Simulation summary

ordered ZrGe<sub>0.5</sub>Si<sub>1.5</sub>N<sub>4</sub> (No. 6)
functional: GGA-PBE
cell volume V (14 atoms): 178.7 Å³

GaSr<sub>2</sub> (No. 139)
functional: r²SCAN+rVV10
cell volume V (Z = 2): 220.4 Å³
volume per atom: 36.74 Å³

ordered BaHf<sub>0.5</sub>Ti<sub>0.5</sub>RhP<sub>2</sub> (No. 21)
functional: r2SCAN meta-GGA
cell volume V: 429.8 Å³
number of atoms in the cell: 20

Al<sub>2</sub>AgTa (No. 123)
functional: PET-OMat-S (machine-learned potential)
cell volume V (4 atoms): 67.09 Å³

hexagonal perovskite rubidium nickel trichloride
functional: GGA-PBEsol
remark: not the ground state
cell volume V: 237.9 Å³
number of atoms in the cell: 10

HgSb<sub>2</sub> (No. 98)
functional: GGA-PBEsol
cell volume V (Z = 4): 370.5 Å³

MgNbCo2 (P4/mmm)
functional: GGA-PBEsol
cell volume V: 55.65 Å³
number of atoms in the cell: 4

SnInTa<sub>6</sub> (No. 200)
functional: r2SCAN meta-GGA
cell volume V (8 atoms): 149.1 Å³